r²SCAN+U gives Fe₃Ge₂O₈ [P2₁/c] an energy separation between the spin-up and spin-down valence band maxima of 1.06 eV and an opposite-spin conduction band edge above the CBM of 0.09 eV.

r²SCAN+U predicts that Sr₃Cr(BO₃)₃ [R-3] has an energy separation between the spin-up and spin-down valence band maxima of 0.64 eV and an opposite-spin conduction band edge above the CBM of 0.90 eV.

r²SCAN+rVV10 gives TlCeS₂ [R-3m] an energy separation between the spin-up and spin-down valence band maxima of 1.09 eV and an opposite-spin conduction band edge above the CBM of 0.38 eV.

r²SCAN+rVV10 predicts that RbPaCl₁₄ [P1] has an energy separation between the spin-up and spin-down valence band maxima of 0.00 eV and an opposite-spin conduction band edge above the CBM of 1.91 eV.

r²SCAN+U gives CeMoO4Cl [P21/c] an energy separation between the spin-up and spin-down valence band maxima of 1.80 eV and an opposite-spin conduction band edge above the CBM of 0.02 eV.

DFT-r2SCAN gives K₃Cr(CN)₆ [P2₁/c] an energy separation between the spin-up and spin-down valence band maxima of 1.17 eV and an opposite-spin conduction band edge above the CBM of 2.09 eV.

r²SCAN+U predicts that orthorhombic copper(II) tantalate has an energy separation between the spin-up and spin-down valence band maxima of 0.20 eV and an opposite-spin conduction band edge above the CBM of 0.05 eV.

r²SCAN+U predicts that Li₂YbVF₈ [I-4] has an energy separation between the spin-up and spin-down valence band maxima of 1.84 eV and an opposite-spin conduction band edge above the CBM of 3.48 eV.